Computed values

Calculations on calcium rhodium gallium phosphide (Ca2Rh5GaP2) (space group P4/mbm) with r²SCAN yield an absorption of a small sphere in water (400 to 700 nm) of 18 μm²/μm³ and an absorption of a small sphere in water (700 to 1350 nm) of 5.3 μm²/μm³.